At the DFT (r2SCAN) level, BaPbSi₂O₆ (No. 63) shows a unit-cell volume (40 atoms) of 626.8 Å³.
According to r2SCANh, CaAu₂O₄ (No. 88) has a unit-cell volume (28 atoms) of 361.5 Å³.
At the DFT (PBEsol) level, Sn₃C₂Ge (No. 156) shows a unit cell volume of 117.1 Å³ and a number of atoms in the cell of 6.
According to DFT (r2SCAN), CsNb₃O₈ (No. 63) has a unit cell volume (Z = 4) of 788.2 Å³.
At the hybrid DFT (HSE06) level, Ti3Pd4Si4 (Immm) shows a volume of the conventional unit cell (22 atoms) of 326.5 Å³ and a volume per atom of 14.84 Å³.
At the r2SCAN+rVV10 level, Rb₂AsCl₅ (No. 107) shows a unit cell volume (16 atoms) of 478.6 Å³.
At the rVV10 level, ZnCl₂ (No. 166) shows a volume of the conventional unit cell (hexagonal axes, Z = 3) of 194.7 Å³ and a volume per atom of 21.63 Å³.
According to DFT (PBE), CsMnCl₃ (No. 166) has a unit-cell volume (hexagonal axes, 45 atoms) of 1300 Å³.
At the HSE06+D3(BJ) level, AsS₂ (No. 194) (remark: doubtful: it relaxed to a cell whose proportions differ from the given one's by over 8%) shows a unit cell volume (6 atoms) of 107.9 Å³.
According to hybrid DFT (HSE06), MgSi₄C₄ (No. 194) has a unit-cell volume (18 atoms) of 194.2 Å³.
At the MACE-MPA-0 (machine-learned potential) level, FeNiMn₁₂Pd₂ (No. 38) shows a cell volume of 381.6 Å³ and a number of atoms in the cell of 32.
According to hybrid DFT (HSE06), Rb₂Na₂Pb₄SbAs₃ (No. 8) has a cell volume (24 atoms) of 801.8 Å³ and a volume per atom of 33.41 Å³.
According to rigid-ion Morse (force field), CoZnO₂ (No. 8) has a cell volume (Z = 2) of 94.35 Å³.
According to PBE+D3, LaSbO₄ (No. 60) has a cell volume V (24 atoms) of 376.1 Å³.
At the LDA+U level, MgZn₂O₃ (No. 156) shows a conventional cell volume (Z = 1) of 68.90 Å³.
According to MACE-MPA-0 (machine-learned potential), PbHgS₂ (No. 160) has a volume of the conventional unit cell (hexagonal axes) of 382.2 Å³ and a number of atoms in the cell of 12.
According to DFT (r2SCAN), B2 RuAl (Pm-3m) has a unit-cell volume of 26.52 Å³ and a number of atoms in the cell of 2.
At the r2SCAN+rVV10 level, Rh₂InGa (No. 123) shows a volume of the conventional unit cell (4 atoms) of 59.32 Å³.
At the DFT (r2SCAN) level, KFeNpN₃ (No. 2) shows a cell volume V (12 atoms) of 209.6 Å³.
At the DFT (PBE) level, Zr₄CoSb (No. 124) shows a volume of the unit cell (Z = 2) of 250.7 Å³ and a volume per atom of 20.89 Å³.
According to r2SCAN+rVV10, beta-ZrI₂ has a volume of the unit cell of 386.0 Å³, a number of atoms in the cell of 12 and a volume per atom of 32.17 Å³.
According to DFT (LDA), Sn4S5Se3 (Cm) has a unit cell volume of 565.7 Å³, a number of formula units Z of 2 and a volume per atom of 23.57 Å³.
According to DFT (r2SCAN), Li2SbS3 (P-1) has a unit cell volume of 262.7 Å³ and a number of formula units Z of 2.
According to DFT (r2SCAN), W₃TiC₄ (No. 35) has a volume of the unit cell of 167.2 Å³, a number of formula units Z of 2 and a volume per atom of 10.45 Å³.
At the DFT (r2SCAN) level, SmScS₂ (No. 166) shows a conventional cell volume (hexagonal axes, 12 atoms) of 241.4 Å³ and a volume per atom of 20.12 Å³.
According to r2SCAN+U, BaYbCo₄O₇ (No. 33) has a cell volume (52 atoms) of 698.4 Å³.
According to PET-OMAD-S (machine-learned potential), TaVCSi (R3m) has a cell volume V (hexagonal axes) of 150.2 Å³ and a number of formula units Z of 3.
At the hybrid DFT (HSE06) level, NaMgAs (No. 129) shows a unit cell volume (6 atoms) of 137.0 Å³.
According to DFT (PBEsol), Sr₂CuS₃ (No. 71) has a volume of the conventional unit cell of 274.2 Å³ and a number of formula units Z of 2.
According to DFT (r2SCAN), YV₄Fe₈ (No. 139) has a unit cell volume (Z = 2) of 352.6 Å³.
At the hybrid DFT (HSE06) level, CoGa (P213) (remark: doubtful) shows a cell volume of 108.0 Å³, a number of atoms in the cell of 8 and a volume per atom of 13.50 Å³.
According to r2SCAN+D3(BJ)-ATM, In₂BiSbS₆ (No. 31) has a unit cell volume (20 atoms) of 478.8 Å³.